Computed values

When Hf2ZrTiS4Se4 (P1) is calculated with r2SCAN+D3(BJ), the unit-cell volume is 276.7 Å³ and the number of atoms in the cell is 12.